Computed values

LaY₂Ga₄ intermetallic in Immm, no. 71
functional: r²SCAN
V_zz at the La nucleus: -5.22 ×10²¹ V/m²
η_Q(La): 0.35
La NQCC (absolute value): 26.0 MHz
highest zero-field quadrupole resonance frequency of the La nuclei: 5.51 MHz
V_zz at the Y nucleus: 1.67 ×10²¹ V/m²
η_Q(Y): 0.69

AgCuHgSnSe4 in I-4
functional: r²SCAN+rVV10
V_zz at the Sn nucleus: 2.04 ×10²¹ V/m²
η_Q(Sn): 0.00
V_zz at the Se nucleus: 24.0 ×10²¹ V/m²
η_Q(Se): 0.59

Na₃Li₂IO₆ in C2/m, no. 12
functional: r²SCAN
V_zz at the Li nucleus: -0.25 ×10²¹ V/m²
η_Q(Li): 0.76
Li NQCC (absolute value): 0.237 MHz
highest zero-field quadrupole resonance frequency of the Li nuclei: 0.130 MHz
V_zz at the I nucleus: 2.90 ×10²¹ V/m²
η_Q(I): 0.05

lanthanum scandium sulfide (La₃ScS₆) in P2₁/m, no. 11
functional: r²SCAN+rVV10
V_zz at the Sc nucleus: -2.54 ×10²¹ V/m²
η_Q(Sc): 0.99
Sc NQCC (absolute value): 13.5 MHz
highest zero-field quadrupole resonance frequency of the Sc nuclei: 2.59 MHz

TaPd12Cu6 in R-3
functional: r²SCAN
V_zz at the Ta nucleus: -3.36 ×10²¹ V/m²
η_Q(Ta): 0.00
Ta NQCC (absolute value): 257 MHz
highest zero-field quadrupole resonance frequency of the Ta nuclei: 55.2 MHz
V_zz at the Cu nucleus: 0.81 ×10²¹ V/m²
η_Q(Cu): 0.63

VPd₂Au intermetallic in Cmcm, no. 63
functional: r²SCAN
V_zz at the V nucleus: 1.34 ×10²¹ V/m²
η_Q(V): 0.81
V NQCC (absolute value): 1.69 MHz
highest zero-field quadrupole resonance frequency of the V nuclei: 0.337 MHz
V_zz at the Pd nucleus: 3.89 ×10²¹ V/m²
η_Q(Pd): 0.53

magnesium aluminum oxide (MgAl₂O₄) in Pnma, no. 62
functional: r²SCAN
V_zz at the Mg nucleus: -1.61 ×10²¹ V/m²
η_Q(Mg): 0.36
Mg NQCC (absolute value): 7.75 MHz
highest zero-field quadrupole resonance frequency of the Mg nuclei: 2.27 MHz

NaHgIn intermetallic in P6̄m2, no. 187
functional: r²SCAN
V_zz at the Na nucleus: 0.14 ×10²¹ V/m²
η_Q(Na): 0.00
Na NQCC (absolute value): 0.364 MHz
highest zero-field quadrupole resonance frequency of the Na nuclei: 0.182 MHz
V_zz at the In nucleus: 8.78 ×10²¹ V/m²
η_Q(In): 0.00

YMgZr₂Ir₄ intermetallic in R3̄m, no. 166
functional: r²SCAN
V_zz at the Zr nucleus: 1.58 ×10²¹ V/m²
η_Q(Zr): 0.00
Zr NQCC (absolute value): 6.72 MHz
highest zero-field quadrupole resonance frequency of the Zr nuclei: 2.02 MHz

Y₈Sb₃Te₄S in R3̄m, no. 166
functional: r²SCAN+rVV10
V_zz at the Sb nucleus: -1.94 ×10²¹ V/m²
η_Q(Sb): 0.46
Sb NQCC (absolute value): 25.5 MHz
highest zero-field quadrupole resonance frequency of the Sb nuclei: 7.36 MHz
V_zz at the S nucleus: 0.71 ×10²¹ V/m²
η_Q(S): 0.00

Ag2Ga4Al3 in C2/m
functional: r²SCAN
V_zz at the Ag nucleus: 5.32 ×10²¹ V/m²
η_Q(Ag): 0.41

Sc₅Ga₅Al₂ intermetallic in C2/m, no. 12
functional: r²SCAN
V_zz at the Al nucleus: 2.35 ×10²¹ V/m²
η_Q(Al): 0.11
Al NQCC (absolute value): 8.32 MHz
highest zero-field quadrupole resonance frequency of the Al nuclei: 2.49 MHz

Ca3Au2Zn in Pnma
functional: r²SCAN
V_zz at the Zn nucleus: 5.40 ×10²¹ V/m²
η_Q(Zn): 0.03
Zn NQCC (absolute value): 15.9 MHz
highest zero-field quadrupole resonance frequency of the Zn nuclei: 4.78 MHz

AuSb(PO₄)₂ in C2/m, no. 12
functional: r²SCAN
V_zz at the Sb nucleus: -5.13 ×10²¹ V/m²
η_Q(Sb): 0.37
Sb NQCC (absolute value): 67.3 MHz
highest zero-field quadrupole resonance frequency of the Sb nuclei: 19.7 MHz
V_zz at the P nucleus: -4.08 ×10²¹ V/m²
η_Q(P): 0.34

YSc2MgAu4 in R-3m
functional: r²SCAN
V_zz at the Mg nucleus: -0.40 ×10²¹ V/m²
η_Q(Mg): 0.00
Mg NQCC (absolute value): 1.91 MHz
highest zero-field quadrupole resonance frequency of the Mg nuclei: 0.572 MHz

La₃RuGa intermetallic in Pnma, no. 62
functional: r²SCAN
V_zz at the Ru nucleus: -14.0 ×10²¹ V/m²
η_Q(Ru): 1
Ru NQCC (absolute value): 156 MHz
highest zero-field quadrupole resonance frequency of the Ru nuclei: 41.2 MHz
V_zz at the Ga nucleus: 2.31 ×10²¹ V/m²
η_Q(Ga): 0.58

lanthanum silver selenide (LaAgSe₂) in R3̄m, no. 166
functional: r²SCAN+rVV10
V_zz at the Se nucleus: -3.88 ×10²¹ V/m²
η_Q(Se): 0.00

strontium palladium germanide (SrPdGe) in P2₁3, no. 198
functional: r²SCAN
V_zz at the Sr nucleus: -0.19 ×10²¹ V/m²
η_Q(Sr): 0.00
Sr NQCC (absolute value): 1.37 MHz
highest zero-field quadrupole resonance frequency of the Sr nuclei: 0.228 MHz
V_zz at the Pd nucleus: 8.19 ×10²¹ V/m²
η_Q(Pd): 0.00

C₈H₉NO₃ in P1̄, no. 2
functional: r²SCAN+rVV10
V_zz at the N nucleus: -7.15 ×10²¹ V/m²
η_Q(N): 0.42
N NQCC (absolute value): 3.53 MHz
highest zero-field quadrupole resonance frequency of the N nuclei: 3.02 MHz

Hf₂NiRhCu₂Al₂ in P4̄m2, no. 115
functional: r²SCAN
V_zz at the Hf nucleus: -3.32 ×10²¹ V/m²
η_Q(Hf): 0.99
Hf NQCC (absolute value): 270 MHz
highest zero-field quadrupole resonance frequency of the Hf nuclei: 51.8 MHz
V_zz at the Rh nucleus: 0.78 ×10²¹ V/m²
η_Q(Rh): 0.00

Hg2TaF6 in Cmmm
functional: r²SCAN+rVV10
V_zz at the Ta nucleus: 5.23 ×10²¹ V/m²
Ta NQCC (absolute value): 401 MHz
highest zero-field quadrupole resonance frequency of the Ta nuclei: 85.8 MHz

Tl2SrPuSe4 in P2/m
functional: r²SCAN+rVV10
V_zz at the Sr nucleus: 2.60 ×10²¹ V/m²
η_Q(Sr): 0.79
Sr NQCC (absolute value): 19.2 MHz
highest zero-field quadrupole resonance frequency of the Sr nuclei: 3.03 MHz

C5H5N6NaO in P21/c
functional: r²SCAN+rVV10
V_zz at the Na nucleus: 1.19 ×10²¹ V/m²
η_Q(Na): 0.86
Na NQCC (absolute value): 2.98 MHz
highest zero-field quadrupole resonance frequency of the Na nuclei: 1.66 MHz
V_zz at the O nucleus: -14.1 ×10²¹ V/m²
η_Q(O): 0.84

C₃₈H₂₄Co₂N₆O₁₀ in P1̄, no. 2
functional: r²SCAN+rVV10
V_zz at the Co nucleus: -17.2 ×10²¹ V/m²
η_Q(Co): 0.21
Co NQCC (absolute value): 175 MHz
highest zero-field quadrupole resonance frequency of the Co nuclei: 37.3 MHz

Fe₃RhPd₂ intermetallic in Cmmm, no. 65
functional: r²SCAN
V_zz at the Rh nucleus: 1.29 ×10²¹ V/m²
η_Q(Rh): 0.23
V_zz at the Pd nucleus: 3.84 ×10²¹ V/m²
η_Q(Pd): 0.10
Pd NQCC (absolute value): 61.4 MHz
highest zero-field quadrupole resonance frequency of the Pd nuclei: 18.4 MHz

sodium silver tin bromide (Na₂AgSnBr₅) in Cmc2₁, no. 36
functional: r²SCAN+rVV10
V_zz at the Ag nucleus: 7.25 ×10²¹ V/m²
η_Q(Ag): 0.94
V_zz at the Sn nucleus: -6.03 ×10²¹ V/m²
η_Q(Sn): 0.14

La2Rh2O7 in Fd-3m
functional: r²SCAN
V_zz at the La nucleus: -20.0 ×10²¹ V/m²
η_Q(La): 0.00
La NQCC (absolute value): 99.5 MHz
highest zero-field quadrupole resonance frequency of the La nuclei: 21.3 MHz
V_zz at the Rh nucleus: -7.08 ×10²¹ V/m²
η_Q(Rh): 0.00

thulium nickel arsenide (TmNi₄As₂) in P4₂/mnm, no. 136
functional: r²SCAN
V_zz at the Ni nucleus: -1.47 ×10²¹ V/m²
η_Q(Ni): 0.08
Ni NQCC (absolute value): 5.75 MHz
highest zero-field quadrupole resonance frequency of the Ni nuclei: 2.88 MHz
V_zz at the As nucleus: 6.22 ×10²¹ V/m²
η_Q(As): 0.67

chromium iridium telluride (CrIrTe₄) in C2/m, no. 12
functional: r²SCAN+rVV10
V_zz at the Cr nucleus: 0.89 ×10²¹ V/m²
η_Q(Cr): 0.60
Cr NQCC (absolute value): 3.22 MHz
highest zero-field quadrupole resonance frequency of the Cr nuclei: 1.70 MHz

C₂₂H₁₃BrO₃ in P1̄, no. 2
functional: r²SCAN+rVV10
V_zz at the Br nucleus: 73.9 ×10²¹ V/m²
η_Q(Br): 0.17
Br NQCC (absolute value): 551 MHz
highest zero-field quadrupole resonance frequency of the Br nuclei: 277 MHz

Y₆SbAs₂S₃ in C2/m, no. 12
functional: r²SCAN
V_zz at the Sb nucleus: 1.84 ×10²¹ V/m²
η_Q(Sb): 0.63
Sb NQCC (absolute value): 24.2 MHz
highest zero-field quadrupole resonance frequency of the Sb nuclei: 6.81 MHz
V_zz at the As nucleus: 1.95 ×10²¹ V/m²
η_Q(As): 0.03

Rh2MnGa in P4/mmm
functional: r²SCAN
V_zz at the Ga nucleus: 2.64 ×10²¹ V/m²
η_Q(Ga): 0.23
Ga NQCC (absolute value): 10.9 MHz
highest zero-field quadrupole resonance frequency of the Ga nuclei: 5.50 MHz